Simulation summary

Compound	Symmetry	Theory	Theoretical E$_{gap}$ [eV]
Ba3Ge4As6	P21/m	r2SCAN+rVV10	0.41
actinium silver chloride (AcAgCl$_{4}$)	C2/m, No. 12	HSE	4.13
magnesium titanium sulfide (MgTi$_{2}$S$_{4}$)	C2/m, No. 12	r²SCAN	0.00
RbPu$_{2}$SbS$_{8}$	Cm, No. 8	HSE	1.42